Calculations on Co7Al2 (P-3m1, trigonal) with DFT-PBEsol yield a unit-cell volume of 98.31 Å³ and a number of atoms in the cell of 9.